Measured properties

KMnF3 (perovskite, Pm-3m, Z = 1, cubic or pseudocubic perovskite cell) by measurement -> volume of the unit cell 73.56 Å³, or 14.71 Å³ per atom